DFT results

Tl3Sc3PaS8 (R-3m) was studied in r2SCAN+rVV10, where its vibrational Helmholtz energy A_vib at 50 K equals 31 meV/atom, its vibrational Helmholtz energy A_vib at 100 K equals 25 meV/atom, its vibrational Helmholtz energy A_vib at 200 K equals 3 meV/atom, its vibrational Helmholtz energy A_vib at 298 K equals -29 meV/atom, its vibrational Helmholtz energy A_vib at 600 K equals -171 meV/atom and its vibrational Helmholtz energy A_vib at 1000 K equals -419 meV/atom.
Ba2Bi2S5 (C2/m) was studied in r2SCAN+rVV10, where its vibrational Helmholtz energy A_vib at 50 K equals 24 meV/atom, its vibrational Helmholtz energy A_vib at 100 K equals 18 meV/atom, its vibrational Helmholtz energy A_vib at 200 K equals -7 meV/atom, its vibrational Helmholtz energy A_vib at 298 K equals -44 meV/atom, its vibrational Helmholtz energy A_vib at 600 K equals -199 meV/atom and its vibrational Helmholtz energy A_vib at 1000 K equals -465 meV/atom.
Within r2SCAN meta-GGA, In2BP3O12 (P63/m) is found to have a vibrational Helmholtz energy A_vib at 50 K of 99 meV/atom, a vibrational Helmholtz energy A_vib at 100 K of 97 meV/atom, a vibrational Helmholtz energy A_vib at 200 K of 89 meV/atom, a vibrational Helmholtz energy A_vib at 298 K of 76 meV/atom, a vibrational Helmholtz energy A_vib at 600 K of 3 meV/atom and a vibrational Helmholtz energy A_vib at 1000 K of -142 meV/atom.
Within r2SCAN+rVV10, nevskite (BiSe) is found to have a vibrational Helmholtz energy A_vib at 50 K of 16 meV/atom, a vibrational Helmholtz energy A_vib at 100 K of 7 meV/atom, a vibrational Helmholtz energy A_vib at 200 K of -25 meV/atom, a vibrational Helmholtz energy A_vib at 298 K of -69 meV/atom, a vibrational Helmholtz energy A_vib at 600 K of -248 meV/atom and a vibrational Helmholtz energy A_vib at 1000 K of -545 meV/atom.
Within r2SCAN+rVV10, SrCa8As6 (R-3) is found to have a vibrational Helmholtz energy A_vib at 50 K of 27 meV/atom, a vibrational Helmholtz energy A_vib at 100 K of 23 meV/atom, a vibrational Helmholtz energy A_vib at 200 K of 2 meV/atom, a vibrational Helmholtz energy A_vib at 298 K of -30 meV/atom, a vibrational Helmholtz energy A_vib at 600 K of -172 meV/atom and a vibrational Helmholtz energy A_vib at 1000 K of -420 meV/atom.
CsPuTeO6 (Imma) was studied in r2SCAN meta-GGA, where its vibrational Helmholtz energy A_vib at 50 K equals 57 meV/atom, its vibrational Helmholtz energy A_vib at 100 K equals 54 meV/atom, its vibrational Helmholtz energy A_vib at 200 K equals 40 meV/atom, its vibrational Helmholtz energy A_vib at 298 K equals 17 meV/atom, its vibrational Helmholtz energy A_vib at 600 K equals -89 meV/atom and its vibrational Helmholtz energy A_vib at 1000 K equals -286 meV/atom.
CdIn2SnAs4 (I-42m) was studied in r2SCAN+rVV10, where its vibrational Helmholtz energy A_vib at 50 K equals 26 meV/atom, its vibrational Helmholtz energy A_vib at 100 K equals 20 meV/atom, its vibrational Helmholtz energy A_vib at 200 K equals -4 meV/atom, its vibrational Helmholtz energy A_vib at 298 K equals -39 meV/atom, its vibrational Helmholtz energy A_vib at 600 K equals -190 meV/atom and its vibrational Helmholtz energy A_vib at 1000 K equals -450 meV/atom.
double perovskite Sr2AlNbO6 was studied in r2SCAN meta-GGA, where its vibrational Helmholtz energy A_vib at 50 K equals 65 meV/atom, its vibrational Helmholtz energy A_vib at 100 K equals 64 meV/atom, its vibrational Helmholtz energy A_vib at 200 K equals 54 meV/atom, its vibrational Helmholtz energy A_vib at 298 K equals 38 meV/atom, its vibrational Helmholtz energy A_vib at 600 K equals -50 meV/atom and its vibrational Helmholtz energy A_vib at 1000 K equals -222 meV/atom.
Within r2SCAN+U+rVV10, C4H6NiO6 (P21/c) is found to have a vibrational Helmholtz energy A_vib at 50 K of 187 meV/atom, a vibrational Helmholtz energy A_vib at 100 K of 186 meV/atom, a vibrational Helmholtz energy A_vib at 200 K of 181 meV/atom, a vibrational Helmholtz energy A_vib at 298 K of 172 meV/atom, a vibrational Helmholtz energy A_vib at 600 K of 121 meV/atom and a vibrational Helmholtz energy A_vib at 1000 K of 15 meV/atom.
Within r2SCAN meta-GGA, Ba5PN5 (C2/m) is found to have a vibrational Helmholtz energy A_vib at 50 K of 51 meV/atom, a vibrational Helmholtz energy A_vib at 100 K of 47 meV/atom, a vibrational Helmholtz energy A_vib at 200 K of 30 meV/atom, a vibrational Helmholtz energy A_vib at 298 K of 4 meV/atom, a vibrational Helmholtz energy A_vib at 600 K of -115 meV/atom and a vibrational Helmholtz energy A_vib at 1000 K of -329 meV/atom.
Within r2SCAN meta-GGA, Cs2V2O6·H2O (Pbcm) is found to have a vibrational Helmholtz energy A_vib at 50 K of 100 meV/atom, a vibrational Helmholtz energy A_vib at 100 K of 96 meV/atom, a vibrational Helmholtz energy A_vib at 200 K of 80 meV/atom, a vibrational Helmholtz energy A_vib at 298 K of 57 meV/atom, a vibrational Helmholtz energy A_vib at 600 K of -48 meV/atom and a vibrational Helmholtz energy A_vib at 1000 K of -237 meV/atom.
ZnMnF6 (R-3) was studied in r2SCAN+U, where its vibrational Helmholtz energy A_vib at 50 K equals 58 meV/atom, its vibrational Helmholtz energy A_vib at 100 K equals 57 meV/atom, its vibrational Helmholtz energy A_vib at 200 K equals 46 meV/atom, its vibrational Helmholtz energy A_vib at 298 K equals 28 meV/atom, its vibrational Helmholtz energy A_vib at 600 K equals -67 meV/atom and its vibrational Helmholtz energy A_vib at 1000 K equals -249 meV/atom.
Ti2In5 (P4/mbm) was studied in r2SCAN meta-GGA, where its vibrational Helmholtz energy A_vib at 50 K equals 24 meV/atom, its vibrational Helmholtz energy A_vib at 100 K equals 19 meV/atom, its vibrational Helmholtz energy A_vib at 200 K equals -4 meV/atom, its vibrational Helmholtz energy A_vib at 298 K equals -39 meV/atom, its vibrational Helmholtz energy A_vib at 600 K equals -189 meV/atom and its vibrational Helmholtz energy A_vib at 1000 K equals -449 meV/atom.
Within r2SCAN+U, Ruddlesden-Popper Sr3Fe2O7 is found to have a vibrational Helmholtz energy A_vib at 50 K of 53 meV/atom, a vibrational Helmholtz energy A_vib at 100 K of 51 meV/atom, a vibrational Helmholtz energy A_vib at 200 K of 41 meV/atom, a vibrational Helmholtz energy A_vib at 298 K of 22 meV/atom, a vibrational Helmholtz energy A_vib at 600 K of -75 meV/atom and a vibrational Helmholtz energy A_vib at 1000 K of -261 meV/atom.
Within r2SCAN meta-GGA, SrGaSn (P63/mmc) is found to have a vibrational Helmholtz energy A_vib at 50 K of 21 meV/atom, a vibrational Helmholtz energy A_vib at 100 K of 14 meV/atom, a vibrational Helmholtz energy A_vib at 200 K of -12 meV/atom, a vibrational Helmholtz energy A_vib at 298 K of -51 meV/atom, a vibrational Helmholtz energy A_vib at 600 K of -212 meV/atom and a vibrational Helmholtz energy A_vib at 1000 K of -486 meV/atom.
TaOI2 (C2/m) was studied in r2SCAN+rVV10, where its vibrational Helmholtz energy A_vib at 50 K equals 34 meV/atom, its vibrational Helmholtz energy A_vib at 100 K equals 29 meV/atom, its vibrational Helmholtz energy A_vib at 200 K equals 8 meV/atom, its vibrational Helmholtz energy A_vib at 298 K equals -25 meV/atom, its vibrational Helmholtz energy A_vib at 600 K equals -165 meV/atom and its vibrational Helmholtz energy A_vib at 1000 K equals -409 meV/atom.